Simulation summary

Formula	Space group	Case	Functional	Remark	Result
monoclinic Y3In5S12	#11	-	r²SCAN	-	theoretical direct gap E_g^dir 2.07 eV
keithconnite (Pd20Te7)	-	(11-20) facet	r²SCAN+rVV10	perhaps lowered by a distortion	γ_surf 1.08 J m-2
Y8NTe4Se3	R-3m	-	r²SCAN+rVV10	-	number of electrons in occupied 4d states per Y atom 2.0; occupied Y 4d band center relative to the Fermi level -3.10 eV; number of electrons in occupied 2p states per N atom 4.1; occupied N 2p band center relative to the Fermi level -4.10 eV; number of electrons in occupied 5s states per Te atom 1.6; occupied Te 5s band center relative to the Fermi level -12.46 eV
monoclinic Hf2ZrCo4As4	#6	-	r²SCAN	-	Hf 5d projected DOS at the Fermi level (states/eV per Hf atom) 0.31; Zr 4d projected DOS at the Fermi level (states/eV per Zr atom) 0.28; Co 3d projected DOS at the Fermi level (states/eV per Co atom) 0.55; As 4s projected DOS at the Fermi level (states/eV per As atom) 0.010; As 4p projected DOS at the Fermi level (states/eV per As atom) 0.083
monoclinic Zr2Nb3Ga4	#14	-	r²SCAN	-	shortest Ga–Ga distance 2.51 Å; shortest Nb–Ga distance 2.60 Å; shortest Zr–Ga distance 2.77 Å
tetragonal Rb2PaF6	#136	-	r²SCAN	-	number of electrons in occupied 2p states per F atom 5.5; DOS-weighted average of E − E_VBM over occupied F 2p states -6.44 eV
Pb2MnO4	P42/mbc	-	r²SCAN+U	-	net magnetic moment μ 0.00 μB per atom
Hf2ZrSn	Cmcm	-	r²SCAN	-	shear modulus of elasticity 55.6 GPa; Young's modulus 142 GPa; Poisson's ratio 0.28; mass density 10.3 g cm⁻³; bulk modulus 107 GPa; universal elastic anisotropy index 1.0
monoclinic TiNbAu6	#12	-	r²SCAN	-	Ti 3d projected DOS at the Fermi level (states/eV per Ti atom) 1.46; Nb 4d projected DOS at the Fermi level (states/eV per Nb atom) 1.32; Au 5d projected DOS at the Fermi level (states/eV per Au atom) 0.10
amorphous Zr41Si33Hf26 oxide	-	-	r²SCAN+rVV10	a learned potential made the glass	minimum thermal conductivity at 300 K (Cahill-Pohl model) 0.95 W/m-K; high-T Cahill-Watson-Pohl minimum thermal conductivity 1.1 W/m-K; longitudinal sound velocity 5.17 km/s; transverse sound speed c_T 2.75 km/s
PtCu5Al2	Pbam	-	r²SCAN	-	DOS at the Fermi level 0.32 per eV per atom
In2SnSe4	P-42m	-	r²SCAN+rVV10 shifted to the HSE06 gap	-	theoretical absorption onset energy minus bandgap 0.69 eV; E_onset (direct absorption, α = 10/μm) 1.86 eV; linear absorption coefficient (direct transitions, 589 nm) 35 per μm; ideal solar conversion efficiency of a 0.5 micron thick PV cell without phonon-assisted absorption 13.8 %
cubic Ca2Rh2O7	#227	-	HSE	-	highest Rh on-site moment magnitude within atom-centered spheres 0.86 μB; highest O on-site moment magnitude within atom-centered spheres 0.26 μB
tetragonal Ca(AsF6)2	#122	-	HSE	-	theoretical direct gap E_g^dir 8.23 eV; bandgap calculated with spin–orbit coupling (SOC) 8.23 eV
monoclinic Sr2CrWO6	#14	-	HSE	-	high-frequency relative permittivity 6.01; optical index n 2.45; Δn 0.209; electronic zero-frequency reflectivity R(0) 0.177; electronic polarizability volume 18.1 Å³ per formula unit
rhombohedral ordered Mg0.5Zn0.5S	#160	holes	HSE06 with spin–orbit coupling	-	S (900 K, doping 1e+18 cm⁻³) 771 μV/K; S (900 K, doping 1e+19 cm⁻³) 573 μV/K; S (900 K, doping 1e+20 cm⁻³) 376 μV/K; S (900 K, doping 1e+21 cm⁻³) 191 μV/K
TiMoIr6	P-6m2	-	r²SCAN	-	R(450 nm) 65 %; R(550 nm) 62 %; R(633 nm) 60 %; R(650 nm) 60 %
hexagonal PuNiAs	#194	-	r²SCAN	-	CIE 1976 lightness 72; a* (CIELAB colour) 3; CIELAB b* 1; C* value in CIELAB color space 4
BaAg2SnTe4	I222	-	r²SCAN	-	ΔE_f -0.66 eV atom⁻¹
(100) tetragonal U2Ir2Sn surface	#127	7.6 Å thick film	r²SCAN	doubtful	WF 3.28 eV
orthorhombic LaRh2Ga3	#63	-	r²SCAN	-	absorptive part of the interband relative permittivity at 3 eV 9.9; absorptive part of the interband relative permittivity at 5 eV 8.4
monoclinic Ga2UBr8	#12	-	r²SCAN+rVV10	-	effective mass of electrons 9.60 m0
Ta2IrTe6	C2/m	-	r²SCAN+rVV10	-	K_0 46 GPa
hexagonal Cd(OH)Cl	#186	-	r²SCAN+rVV10 and r²SCAN	signs depend on the cell's orientation	piezoelectric matrix element d15 (strain-charge form) -14.2 pC/N; piezoelectric matrix element d31 (strain-charge form) 6.6 pC/N; piezoelectric matrix element d33 (strain-charge form) -27.0 pC/N
monoclinic SrSi7N10	#7	Sr vacancy (VSr)	r²SCAN with HSE06 band edges	-	E(-2/-1) - E_VBM 1.72 eV; E_CBM - E(-2/-1) 3.60 eV
triclinic Ca2ZrTiSi2O10	#2	Li dopant on a Ca site (LiCa)	r²SCAN with HSE06 band edges	further charges may be stable	emission FWHM at 300 K for electron capture in charge state 0 0.79 eV
Au2TeS	Cm	at 600 K	r²SCAN+rVV10	-	grain-interior phonon thermal conductivity parallel to a at 100 nm grain size 0.69 W/m-K; lattice thermal conductivity κ_L of an individual 100 nm crystallite along the b axis 3.2 W/m-K; intragrain lattice thermal conductivity along c for a grain size of 100 nm 1.8 W/m-K
orthorhombic Sc5Ga2Bi2	#64	-	r²SCAN	-	logarithmic volume derivative of the magnetic moment -0.06; bulk modulus 72.2 GPa
C7H4BrN3O2	P21/c	-	r²SCAN+rVV10	-	energy separation ΔE to the next valence band 0.00 eV
orthorhombic Ba2IrO5	#62	-	r²SCAN	-	number of electrons in occupied 5p states per Ba atom 5.9; DOS-weighted average of E − E_VBM over occupied Ba 5p states -11.22 eV; number of electrons in occupied 5d states per Ir atom 6.1; DOS-weighted average of E − E_VBM over occupied Ir 5d states -5.01 eV; number of electrons in occupied 2p states per O atom 5.0; DOS-weighted average of E − E_VBM over occupied O 2p states -2.73 eV
glassy Si18.8Al17.4O63.8	-	-	r²SCAN+rVV10	a learned potential made the glass	mean Born effective charge (BEC) on aluminum atoms 2.69 e; mean Born effective charge (BEC) on oxygen atoms -1.67 e; mean Born effective charge (BEC) on silicon atoms 3.17 e
4H-SiC	-	Sc-vacancy pair (ScSi–VSi)	HSE	Sc_Si–v_Si(-4) may not be converged; Sc_Si–v_Si can rearrange into a lower defect; shallow levels aren't counted	lowest stable q -4 e